First-principles data

With r2SCAN+rVV10, we obtain for the cesium silver lanthanum bromide Cs2AgLaBr6 (Fm-3m, No. 225) a V/N of 37 Å³ per atom.
Calculations on the barium magnesium oxide BaMgO2 (P4/nmm, No. 129) (under 8 GPa pressure) with PBEsol yield a V/N of 14 Å³ per atom.